DFT results

MgCdSnGeP4 (I-4), bands: hse06, direction: fastest, kelvin: 300, field: 100, length: 50 / ensemble Monte Carlo (on r2SCAN's valleys corrected by HSE06) / maximum drift velocity of electrons 1.48 10⁷ cm/s / field at which electrons reach 90% of their maximum velocity 10 kV/cm / field at the electrons' peak velocity 15 kV/cm / fall of the electrons' velocity between the field of its maximum and twice that field 26 % / drift velocity of electrons at 100 kV/cm 0.63 10⁷ cm/s / mean energy of electrons at 100 kV/cm 0.328 eV
MgZnO2 (P3m1), bands: hse06, direction: fastest, kelvin: 300, field: 300, length: 50, alpha: 0.33 / ensemble Monte Carlo (on r2SCAN's valleys corrected by HSE06, with an input set by hand) (remark: with an input chosen by hand) / maximum drift velocity of electrons 2.54 10⁷ cm/s / field at which electrons reach 90% of their maximum velocity 350 kV/cm / drift velocity of electrons at 300 kV/cm 2.09 10⁷ cm/s / mean energy of electrons at 300 kV/cm 0.165 eV / mean velocity of electrons over their first 50 nm at 300 kV/cm 1.97 10⁷ cm/s / electron mobility along the field by Monte Carlo 370 cm²/(V s)